Computed values

1. EuB₄O₇ (Pmn2₁, No. 31): r2SCAN meta-GGA pressure coefficient of the band gap dE_g/dP 1.6 meV/GPa, calculated volumetric deformation potential of the energy gap -0.26 eV, calculated volume deformation potential of the minimum direct band gap -0.26 eV, normalized volume derivative of the magnetic moment, (V/M)(dM/dV) 0.01, bulk modulus 163 GPa
2. (100) FrLiPo surface (P4/nmm, No. 129), 7.7 Å thin film: HSE06 hybrid DFT surface electron affinity χ 2.31 eV
3. Rh(001) bonded to CaZrO₃(001): r²SCAN+rVV10 (remark: this method failed a lab check: a work of adhesion's change between two substrates) separation work 1.70 J/m², effective work of adhesion min(W_sep, 2γ_metal) 1.70 J/m², Young contact angle θY 117 degrees
4. palladium chromium fluoride (PdCrF₆) (P-1, No. 2), T/K = 300: r²SCAN+U median phonon MFP for thermal transport 26 nm, median phonon group velocity (heat-carrying modes) 3.2 km s⁻¹, median relaxation time of heat-carrying phonons 7.5 ps